Computed values

Zn4Si (I4/m), on the lattice of Al4Si | PBEsol | ρ × λ parallel to the c axis 7.612 10⁻¹⁶ Ω m²